Simulation summary

Formula & Space group & Functional & Result \\
\hline
MoO$_5$Zr & Pm & MACE-MPA-0 (machine-learned potential) & unit-cell volume (Z = 1) 102.2 Å³ \\
Au$_2$HgSe$_2$ & C2/m & r²SCAN+rVV10 & unit-cell volume 258.8 Å³; number of atoms in the cell 10 \\
Sb$_3$Ti$_3$V$_2$ & P6$_3$/mcm & DFT-PBEsol & unit-cell volume 277.8 Å³; number of atoms in the cell 16 \\
Na2MnGeO4 & Pc & PBE+U & unit-cell volume 232.2 Å³; number of formula units Z 2 \\
gamma-Ag$_3$IS & - & DFT-PBE & unit-cell volume (hexagonal axes) 361.3 Å³; number of formula units Z 3 \\
GeRhRuV & I$\bar{4}$m2 & DFT (r2SCAN) & unit-cell volume 108.6 Å³; number of formula units Z 2 \\
B$_2$FeW$_2$ & P4/mbm & PET-OMat-S (machine-learned potential) & unit-cell volume (Z = 2) 105.7 Å³; volume per atom 10.57 Å³ \\
wurtzite InSb & - & PET-OMat-S+D3(BJ) (machine-learned potential) & unit-cell volume (Z = 2) 140.5 Å³ \\
GeSi$_2$ & I4$_1$/amd & DFT-PBEsol & unit-cell volume 250.0 Å³; number of formula units Z 4 \\
Fe$_4$NiPd$_4$ & I4/mmm & DFT (r2SCAN) & unit-cell volume 240.5 Å³; number of atoms in the cell 18 \\
Sr2YTaO6 & R-3 & r²SCANh & unit-cell volume (hexagonal axes, 30 atoms) 422.4 Å³ \\
Al$_4$ScV$_2$ & I4/mmm & SevenNet-0 (machine-learned potential) & unit-cell volume (14 atoms) 227.6 Å³ \\
CaCd$_2$Te$_4$Zn & I$\bar{4}$ & DFT (r2SCAN) & unit-cell volume 569.4 Å³; number of formula units Z 2 \\
USc2NbC4 & P2/m & DFT (r2SCAN) & unit-cell volume 103.6 Å³; number of formula units Z 1; volume per atom 12.95 Å³ \\
MgCdSSe & Pmn21 & DFT (r2SCAN) & unit-cell volume (8 atoms) 205.1 Å³; volume per atom 25.64 Å³ \\
Cr$_3$NPd & Pm$\bar{3}$m & hybrid DFT (HSE06) & unit-cell volume (5 atoms) 54.48 Å³; volume per atom 10.90 Å³ \\
O$_5$Sr$_2$Ti$_2$ & Cc & r²SCAN+U & unit-cell volume (Z = 4) 509.8 Å³ \\
AlAs$_6$Ga$_5$ & P31m & PET-OMat-S (machine-learned potential) & unit-cell volume 285.1 Å³; number of formula units Z 1 \\
FeHgPt$_2$ & P4/mmm & optB88-vdW & unit-cell volume 64.70 Å³; number of formula units Z 1 \\
In$_2$O$_6$ScY & P1 & vdW-DF3-opt1 & unit-cell volume (20 atoms) 264.0 Å³ \\
ordered Ta$_{0.5}$Nb$_{0.5}$SnS$_2$Se$_2$ & P$\bar{1}$ & HSE06+D3(BJ) & unit-cell volume 264.6 Å³; number of atoms in the cell 12 \\
CuF$_6$La & R$\bar{3}$m & DFT (r2SCAN) & unit-cell volume (hexagonal axes, Z = 3) 287.3 Å³ \\
B$_2$Ba$_2$CaO$_6$ & C2/m & DFT-PBEsol & unit-cell volume 300.1 Å³; number of formula units Z 2; volume per atom 13.64 Å³ \\
AlCsGePd$_2$ & P4/nmm & r²SCAN+rVV10 & unit-cell volume 225.6 Å³; number of atoms in the cell 10; volume per atom 22.56 Å³ \\
Bi$_3$SbTe$_6$ & P2$_1$/m & HSE06+D3 & unit-cell volume 653.8 Å³; number of atoms in the cell 20 \\
Ag$_2$Pd$_3$Y$_3$ & P6$_3$/mcm & DFT-PBEsol & unit-cell volume 331.0 Å³; number of formula units Z 2 \\
Al$_5$N$_2$Sb$_3$ & Imm2 & PET-OMat-S (machine-learned potential) & unit-cell volume (20 atoms) 399.1 Å³; volume per atom 19.96 Å³ \\
AlCoCuW & P4mm & PET-OMat-S (machine-learned potential) & unit-cell volume 51.91 Å³; number of atoms in the cell 4; volume per atom 12.98 Å³ \\
ordered In$_{1.5}$Ga$_{0.5}$B$_2$As$_3$Sb & P1 & DFT (r2SCAN) & unit-cell volume (16 atoms) 334.1 Å³ \\
NbVO$_{3}$(OH) & Cc, no. 9 & r²SCAN+rVV10 & unit-cell volume (28 atoms) 277.5 Å³ \\
CaGeO$_5$Zr & C2/c & HSE06+D3 & unit-cell volume (32 atoms) 417.6 Å³ \\
1T-RhTe$_2$ & - & r²SCAN+rVV10 & unit-cell volume 71.97 Å³; number of formula units Z 1 \\